DFT results

[PBE] MnFe2Co4Ni5 [Pmm2] (remark: another spin order may be lower): magnetic moment per formula unit = 17.76 μB
[r²SCANh] Mg3ZnSe4 [P-43m]: total spin moment = 0.00 μB per formula unit
[r²SCAN+U] YBiNi2O7 [Imma]: net magnetic moment = 1.82 μB/formula unit
[r²SCAN+rVV10] Ba3Al2Ge3 [Cmcm]: total spin moment = 0.00 μB per formula unit
[PBEsol] Co3Au [Pm-3m] (remark: another spin order may be lower): total magnetic moment = 5.20 μB per formula unit
[MS1] MnOs2Al3 [Cmmm]: net moment = 0.00 μB per formula unit
[r²SCAN+rVV10] AgInAlOF5 [Imma]: total spin moment per formula unit = 0.00 μB
[LDA] spinel CoNi2O4 [Fd-3m] (remark: doubtful): net magnetic moment per formula unit = 0.99 μB
[r2SCAN] MoMn3Pt12 [P4/mmm]: net magnetic moment per formula unit = 15.07 μB
[r2SCAN] PdRuMoO6 [P42nm]: total spin moment = 0.00 μB per formula unit
[HSE06] GaAsO4 (gallium(III) arsenate) [Cmcm]: net magnetic moment per formula unit = 0.00 μB
[r2SCAN] Ba2ZnBr6 [Fm-3m]: total magnetic moment = 0.00 μB per formula unit
[HSEsol] Rb2PdCl5 [I4/mmm]: magnetic moment per formula unit = 0.00 μB
[r²SCAN+rVV10] BaIr2B2 [I4/mmm]: magnetic moment = 0.00 μB/formula unit
[r²SCAN+rVV10] Ba5V5O14 [Cm]: net moment per formula unit = 1.00 μB
[r²SCAN+rVV10] CsLiSO3·2H2O [Cm]: net moment per formula unit = 0.00 μB
[r2SCAN] K2Sn3O7 [Pnma]: magnetic moment = 0.00 μB/formula unit
[HSE06] Ni12AlAgCu2 [P-1] (remark: another spin order may be lower): magnetic moment = 9.24 μB per formula unit
[HSE06] Ag2Fe2TeSe3 [C2]: total spin moment per formula unit = 0.00 μB
[r²SCAN+rVV10] pyrochlore-type lead(II) titanate: net moment per formula unit = 0.00 μB
[r2SCAN] TaNbFe4 [P-3m1] (remark: another spin order may be lower): total spin moment = 8.73 μB per formula unit
[r²SCAN+U] CsNp(PO4)2 [P-3]: magnetic moment per formula unit = 2.00 μB
[optB86b-vdW] CsLaAc4Bi4S2 [P-3m1]: magnetic moment = 0.00 μB/formula unit
[r²SCAN+rVV10] ZrMn2N [P4/mmm]: total spin moment = 0.59 μB per formula unit